Computed values

1. LaGd2Mg3Ir3 in No. 38: r2SCAN per-atom electron population of the occupied La(5d) states 2.4, centroid of the occupied La 5d PDOS (E_F = 0) -2.61 eV, per-atom electron population of the occupied La(4f) states 0.2, centroid of the occupied La 4f PDOS (E_F = 0) -1.91 eV, per-atom electron population of the occupied Gd(5d) states 2.2, centroid of the occupied Gd 5d PDOS (E_F = 0) -2.58 eV
2. C6H2N6O2 in No. 14: r²SCAN+rVV10 per-atom electron population of the occupied C(2p) states 2.3, barycentre of the filled part of the C 2p band referenced to the valence band edge E_v -4.84 eV, per-atom electron population of the occupied H(1s) states 0.4, barycentre of the filled part of the H 1s band referenced to the valence band edge E_v -7.43 eV, per-atom electron population of the occupied O(2p) states 4.5, barycentre of the filled part of the O 2p band referenced to the valence band edge E_v -2.80 eV
3. Ba8CuAu2 in C2/m: r2SCAN per-atom electron population of the occupied Ba(5p) states 6.0, centroid of the occupied Ba 5p PDOS (E_F = 0) -14.72 eV, per-atom electron population of the occupied Cu(3d) states 9.9, centroid of the occupied Cu 3d PDOS (E_F = 0) -3.00 eV, per-atom electron population of the occupied Au(5d) states 9.8, centroid of the occupied Au 5d PDOS (E_F = 0) -4.95 eV
4. C16H16Cl2N4 in No. 2: r²SCAN+rVV10 per-atom electron population of the occupied Cl(3p) states 5.1, barycentre of the filled part of the Cl 3p band referenced to the valence band edge E_v -3.67 eV
5. Ni3S2 in P-421m: r2SCAN per-atom electron population of the occupied Ni(3d) states 8.8, centroid of the occupied Ni 3d PDOS (E_F = 0) -1.99 eV, per-atom electron population of the occupied S(3p) states 4.6, centroid of the occupied S 3p PDOS (E_F = 0) -5.73 eV
6. Ba3Bi2MgO9 in No. 164: r2SCAN per-atom electron population of the occupied O(2p) states 5.2, centroid of the occupied O 2p PDOS (E_F = 0) -1.60 eV
7. Rb2Sn2O3 in R-3m: r2SCAN per-atom electron population of the occupied O(2p) states 5.1, barycentre of the filled part of the O 2p band referenced to the valence band edge E_v -3.46 eV